r²SCAN with HSE06 band edges gives the crystalline TaZrN$_{2}$/a-HfO$_{2}$ interface, interfacial oxygen 7 nm⁻² (remark: a learned potential made the glass; doubtful) a p-SBH of 3.447 eV.
r²SCAN gives Pd$_{\mathrm{Au}}^{0}$ in Pd$_{9}$Ni$_{2}$Au intermetallic (No. 123) (48 atoms per supercell) an avg. 1NN radial relaxation around the defect (+ outward, − inward) of -0.024 Å and a maximum host-atom displacement Δr$_{max}$ of 0.051 Å.
r²SCAN predicts that sodium lithium bismuth oxide (Na$_{4}$LiBiO$_{5}$) (No. 12) has a theoretical lowest direct bandgap including spin-orbit interaction of 1.72 eV.
r²SCAN predicts that Ga3Al4 (Immm) has a spectral reflectance R(λ) at 450 nm of 93 %, a spectral reflectance R(λ) at 550 nm of 93 %, a spectral reflectance R(λ) at 633 nm of 92 % and a spectral reflectance R(λ) at 650 nm of 92 %.
G0W0 from r²SCAN gives Mg2VN3 (Cmc21) a theoretical smallest direct gap from G0W0 with spin-orbit coupling of 3.72 eV and a theoretical ΔE$_{g}$ (direct minus fundamental, SOC-corrected G0W0) of 0.36 eV.
r²SCAN + SOC predicts that electrons in Cs2BeF4 (Pnma) has a maximum S²σ/τ at room temperature of 2.8 ×10¹⁰ W/(m K² s), a maximum S²σ/τ at 600 K of 7.7 ×10¹⁰ W/(m K² s) and a maximum S²σ/τ at 900 K of 14 ×10¹⁰ W/(m K² s).
r²SCAN gives manganese titanium oxide (Mn$_{2}$TiO$_{6}$) (No. 136) (temperature: 300) a four-phonon scattering fraction for heat-carrying modes at room temperature from the Boltzmann transport equation with r2SCAN of 5.5 % and a Λ$_{50}$ at room temperature (phonon BTE, r2SCAN) of 55.3 nm.
r²SCAN+U predicts that lanthanum iron tin oxide (LaFe$_{2}$SnO$_{6}$) (No. 1) has an electron effective mass m$_{e}$* at 8° to [1$\bar{1}$0] of 0.98 m0, an electron effective mass m$_{e}$* at 8° to [110] of 0.99 m0 and an out-of-plane (⊥ ab) electron effective mass m* of 7.1 m0.
r²SCAN predicts that TmNiIn intermetallic (No. 189) has a number of 5d electrons per thulium atom in filled states of 2.2, a centre of gravity of the occupied Tm 5d states with respect to the Fermi energy of -2.20 eV, a number of 3d electrons per nickel atom in filled states of 8.9, a centre of gravity of the occupied Ni 3d states with respect to the Fermi energy of -1.67 eV, a number of 5s electrons per indium atom in filled states of 1.1 and a centre of gravity of the occupied In 5s states with respect to the Fermi energy of -6.01 eV.
r²SCAN gives CuCoMn4S8 (F-43m) a shear modulus μ of 34 GPa and a modulus of elasticity of 89 GPa.
r²SCAN+U predicts that chromium molybdenum oxide (CrMoO$_{4}$) (No. 15) has a net spin moment of 0.67 μB/atom.
r²SCAN+U+rVV10 gives NiAl2Cl8 (C2/c) a B/G ratio of 1.69, a longitudinal speed of sound of 3.08 km/s, a speed of sound (transverse waves) of 1.77 km/s, a Debye-averaged speed of sound of 1.97 km/s, a Debye characteristic temperature of 202 K and a glass limit of κ$_{lat}$ of 0.44 W/(m K).
r²SCAN predicts that CaNi2Ir3 (P6/mmm) has a Fermi-level DOS including spin-orbit effects of 0.93 per eV per atom and a SOC-corrected cohesive energy of 5.29 eV per atom.
r²SCAN + SOC gives HfVSn4 (I4/mcm) a magnetization due to electron spin of 0.08 T.
r²SCAN + SOC gives mobile holes (h⁺) in AsCuPtS$_{2}$ (No. 36) (remark: The undoped crystal's own electrons and holes change the coefficient by 10 μV/K or more up to 10²⁰ per cm³ at 300 K, up to 10²⁰ at 600 K and up to 10²¹ at 900 K, and the second set's often at heavier doping and lower temperature too. Those values, of which some even have their sign reversed, hang on the overlap, and on giving electrons and holes the same relaxation time. r2SCAN can close a real gap. HSE06 gives these bands a gap of 0.43 eV) a Seebeck coefficient at 900 K and a carrier concentration of 1e+18 cm⁻³ of -42 μV K⁻¹, a Seebeck coefficient at 900 K and a carrier concentration of 1e+19 cm⁻³ of -38 μV K⁻¹, a Seebeck coefficient at 900 K and a carrier concentration of 1e+20 cm⁻³ of -4 μV K⁻¹ and a Seebeck coefficient at 900 K and a carrier concentration of 1e+21 cm⁻³ of 102 μV K⁻¹.
PBEsol predicts that triclinic CuO$_{4}$W(110) surface (No. 2) (t$_{film}$ = 6.9 Å) (remark: not the ground state) has a surface energy σ of 0.78 J/m^2.
r²SCAN+rVV10 with HSE06 band edges predicts that Fm-3m Pt(110) on Pcca BiGaO3(001), fit 2 (remark: this method failed a lab check: a barrier's change between two metals on one substrate) has an n-SBH of 1.68 eV and a p-SBH of 1.26 eV.
r²SCAN gives La$_{3}$Sn$_{7}$ intermetallic (No. 65) a bulk elastic modulus of 55 GPa.
r²SCAN+DMFT at 600 K with a fixed double counting gives Ti8C3N2 (C2/m) a magnetic-ion PDOS normalized to the total DOS at the poorer DMFT gap edge (0 when the gap is absent or determined by a wide band) of 0.00 %.
r²SCAN+rVV10 predicts that orthorhombic Ca$_{2}$SiO$_{4}$(100) on a rhombohedral RbTbSe$_{2}$(10$\bar{1}$1) substrate has an ideal work of separation (W$_{sep}$) of 0.643 J/m^2, a minimum distance across the interface d$_{min}$ of 2.72 Å and an interfacial dipole shift of -0.129 eV.
WC predicts that CaAgBi intermetallic (No. 186) has a lowest zone-center optical phonon frequency (negative if imaginary) of 58.59 1/cm.
r²SCAN+rVV10 gives CH$_{5}$N$_{3}$ (No. 19) a number of 2p electrons per carbon atom in filled states of 2.0, a band center ε_2p − E$_{VBM}$ of occupied C states of -4.14 eV, a number of 1s electrons per hydrogen atom in filled states of 0.5, a band center ε_1s − E$_{VBM}$ of occupied H states of -7.73 eV, a number of 2p electrons per nitrogen atom in filled states of 4.1 and a band center ε_2p − E$_{VBM}$ of occupied N states of -4.69 eV.
vdW-DF3-opt2 predicts that In4Se3 (Pnnm) has an enthalpy of formation of -0.42 eV per atom.
r²SCAN+U and HSE06 gives MnInCr2O6 (P1) (remark: signs depend on the cell's orientation) a piezoelectric charge constant (d$_{11}$) of -2.8 pC/N, a piezoelectric charge constant (d$_{12}$) of 2.7 pC/N, a piezoelectric charge constant (d$_{13}$) of 0.6 pC/N, a piezoelectric charge constant (d$_{14}$) of -3.3 pC/N, a piezoelectric charge constant (d$_{15}$) of -0.6 pC/N and a piezoelectric charge constant (d$_{16}$) of -1.3 pC/N.